First-principles data

Q: What does r2SCAN+rVV10 give for B2 HoHg (100)/NaCl-type HoS (100)?
A: The work of interfacial separation is 1.42 J/m^2, the minimum distance across the interface d_min is 2.72 angstrom and the work function difference (HoHg minus HoS) is 0.99 eV.

Q: What does r2SCAN+rVV10 give for rhombohedral NaInSe2 (10-14)/cubic GaSb (110)?
A: The work of interfacial separation is 0.470 J/m^2, the minimum distance across the interface d_min is 2.48 angstrom and the dipole-induced potential shift at the interface is -0.944 eV.

Task: estimate the r2SCAN+rVV10 result for cubic BaO (100)/tetragonal TeO2 (100).
Answer: work of interfacial separation 0.909 J/m^2, minimum distance across the interface d_min 1.90 angstrom and dipole-induced potential shift at the interface -1.47 eV

Task: estimate the r2SCAN+rVV10 result for Fm-3m La(111) on P6/mmm YCu5(0001).
Answer: work of interfacial separation 2.68 J/m^2, minimum distance across the interface d_min 2.75 angstrom and work function difference (La minus YCu5) -1.23 eV

Q: What does r2SCAN+rVV10 give for orthorhombic Pd2B (101)/orthorhombic TiP2S6 (100) (remark: this method failed a lab check: work of separation)?
A: The work of interfacial separation is 0.80 J/m^2.

Q: What does r2SCAN+rVV10 give for P-6m2 WC(10-10) on C2/c LiTa3O8(110) (remark: this method failed a lab check: work of separation)?
A: The work of interfacial separation is 0.62 J/m^2.

Task: estimate the r2SCAN+rVV10 result for Fm-3m Ag(111) on P-31m Ta2N(0001).
Answer: work of interfacial separation 3.24 J/m^2, minimum distance across the interface d_min 2.70 angstrom and work function difference (Ag minus Ta2N) -0.46 eV

Task: estimate the r2SCAN+rVV10 result for bcc Cr (100)/rhombohedral InSe (0001) (remark: this method failed a lab check: work of separation).
Answer: work of interfacial separation 1.36 J/m^2